According to r2SCAN+rVV10, cubic CsSiCl<sub>3</sub> (Pm-3m) has a D<sub>calc</sub> of 3.29 g/cm^3, a decomposition energy (negative if stable) of 268 meV/atom and a cohesive energy per atom of 3.34 eV per atom.

According to r2SCAN+rVV10, CsIBrF (P4mm) has a D<sub>calc</sub> of 4.27 g/cm^3, a decomposition energy (negative if stable) of 51 meV/atom and a cohesive energy per atom of 2.70 eV per atom.

At the GGA-PBE level, Cu2FeS4 (P-42m) shows a D<sub>calc</sub> of 3.22 g/cm^3, a decomposition energy (negative if stable) of 152 meV/atom and a cohesive energy per atom of 3.65 eV per atom.

According to r²SCAN, tetragonal TlLaS<sub>4</sub> (P4/nbm) has a D<sub>calc</sub> of 5.12 g/cm^3, a decomposition energy (negative if stable) of 30 meV/atom and a cohesive energy per atom of 4.13 eV per atom.

According to r2SCAN+rVV10, rhombohedral PbBi<sub>2</sub>Se<sub>4</sub> (R-3m) has a D<sub>calc</sub> of 7.70 g/cm^3, a decomposition energy (negative if stable) of 1 meV/atom and a cohesive energy per atom of 3.22 eV per atom.

At the GGA-PBE level, Th3P4-type Np<sub>3</sub>As<sub>4</sub> shows a D<sub>calc</sub> of 10.90 g/cm^3, a decomposition energy (negative if stable) of -6 meV/atom, a cohesive energy per atom of 4.57 eV per atom and an electronic DOS g(E<sub>F</sub>) of 2.46 per eV per atom.

In experiments on HgBr (I4/mmm), the density is 7.51 g/cm³. At the r2SCAN+rVV10 level, tetragonal mercury(I) bromide (I4/mmm) shows a D<sub>calc</sub> of 7.80 g/cm^3, a decomposition energy (negative if stable) of -61 meV/atom and a cohesive energy per atom of 1.60 eV per atom.

At the GGA-PBE level, tetragonal WIr (P4/mmm) shows a D<sub>calc</sub> of 20.61 g/cm^3, a cohesive energy per atom of 8.16 eV per atom and an electronic DOS g(E<sub>F</sub>) of 0.44 per eV per atom.

According to r²SCAN, cubic Ti<sub>2</sub>NbAl (Fm-3m) has a D<sub>calc</sub> of 5.35 g/cm^3, a decomposition energy (negative if stable) of 54 meV/atom, a cohesive energy per atom of 5.09 eV per atom and an electronic DOS g(E<sub>F</sub>) of 0.84 per eV per atom.

According to r²SCAN, monoclinic RbAu(IO<sub>3</sub>)<sub>4</sub> (C2) has a D<sub>calc</sub> of 5.42 g/cm^3, a decomposition energy (negative if stable) of -8 meV/atom and a cohesive energy per atom of 2.86 eV per atom.

According to r²SCAN, orthorhombic Rb<sub>3</sub>AlP<sub>2</sub> (Ibam) has a D<sub>calc</sub> of 2.99 g/cm^3 and a cohesive energy per atom of 2.69 eV per atom.

According to r²SCAN, cubic Nb<sub>4</sub>Ni<sub>2</sub>N (Fd-3m) has a D<sub>calc</sub> of 8.59 g/cm^3, a decomposition energy (negative if stable) of -69 meV/atom, a cohesive energy per atom of 6.33 eV per atom and an electronic DOS g(E<sub>F</sub>) of 0.58 per eV per atom.